compound & symmetry & theory & result \\
\hline
Mg3CdZn4O8 & Pm, monoclinic & SevenNet-l3i5 (machine-learned potential) & volume of the conventional unit cell (16 atoms) 206.2 Å³; volume per atom 12.88 Å³ \\
AsTeI & P3m1, trigonal & r2SCAN+D4 & volume of the conventional unit cell (Z = 1) 96.78 Å³; volume per atom 32.26 Å³ \\